Task: estimate the DFT-r2SCAN result for CsV3O6(TeO3)2 (P63).
Answer: splitting of the top two valence bands 0.00 eV

Task: estimate the r²SCAN+rVV10 result for orthorhombic Cs2LiCaBr5 (#36).
Answer: splitting of the top two valence bands 0.00 eV